Q: What does hybrid DFT (HSE06) give for defect chalcopyrite ZnIn2Se4?
A: The minimum vertical separation between the two lowest conduction bands near the CBM (HSE06, up to 5 eV) is 1.47 eV.